PBE predicts that WIr₂Ag (space group #123) has a cell volume V (4 atoms) of 62.67 Å³ and a volume per atom of 15.67 Å³.

LDA predicts that Heusler NbCo₂Al has a cell volume V (16 atoms) of 198.6 Å³ and a volume per atom of 12.41 Å³.

PBE predicts that Cm₂Mo₃Si₄ (space group #14) has a cell volume V (18 atoms) of 308.2 Å³ and a volume per atom of 17.12 Å³.

PBEsol gives ordered GaAs₀.₈Sb₀.₂ (space group #160) a cell volume V (hexagonal axes, 30 atoms) of 715.4 Å³ and a volume per atom of 23.85 Å³.

HSE06 gives Pb6SiO8 (space group F-43m) a cell volume V (Z = 4) of 1217 Å³.

r2SCAN predicts that RhPt₂Sn₄ (space group #12) has a cell volume V (Z = 2) of 294.8 Å³.

r2SCAN gives Ta3Te (space group C2/m) a cell volume V of 717.4 Å³ and a number of atoms in the cell of 32.

r2SCAN gives ScNi3Zn9 (space group C2/m) a cell volume V of 355.2 Å³ and a number of formula units Z of 2.

PBEsol gives Au₃AgZn₂ (space group #123) a cell volume V of 94.61 Å³ and a number of formula units Z of 1.

r2SCAN predicts that Li₈Sr (space group #225) has a cell volume V (36 atoms) of 919.8 Å³ and a volume per atom of 25.55 Å³.

LDA predicts that Na2LiSb (space group P63mc) has a cell volume V (8 atoms) of 196.0 Å³.

r2SCAN gives Fe2GeP (space group P21/c) a cell volume V of 199.5 Å³, a number of atoms in the cell of 16 and a volume per atom of 12.47 Å³.

r2SCAN+rVV10 predicts that C12H8N4NiO2 (space group P21/c) has a cell volume V of 548.6 Å³ and a number of formula units Z of 2.

MACE-MPA-0 (machine-learned potential) gives L12 AgPt₃ a cell volume V of 63.55 Å³ and a number of formula units Z of 1.

AM05 gives L12 TaRh₃ a cell volume V (4 atoms) of 56.56 Å³ and a volume per atom of 14.14 Å³.

BEEF-vdW predicts that Al6N2P3As (space group P3m1) has a cell volume V (Z = 1) of 211.0 Å³.